Calculated properties

* tetragonal Al1 B1 Hf1 Ti2 (P4/mmm): BEEF-vdW unit-cell volume 83.29 Å³, number of atoms in the cell 5
* monoclinic As1 Ga5 Sb4 (Cm): r2SCAN unit-cell volume 551.1 Å³, number of formula units Z 2
* tetragonal Au1 Cu4 Zn5 (P4/mmm): r2SCAN unit-cell volume (Z = 1) 130.8 Å³
* trigonal palladium thiophosphate (Pd3P2S8) (P-3m1): optB86b-vdW unit-cell volume (Z = 1) 297.2 Å³